DFT results

FeCuI₂Br₂ (P1, No. 1)
functional: r²SCAN+U+rVV10
average electron effective mass: 11.00 m0

Pu₃ScTl₄S₈ (R-3m, No. 166)
functional: r²SCAN+rVV10
average electron effective mass: 9.60 m0

ScGeTaO₆ (P4₂nm, No. 102)
functional: r2SCAN meta-GGA
average electron effective mass: 1.20 m0

Co2As2O7 (P1)
functional: r²SCAN+U
average electron effective mass: 0.39 m0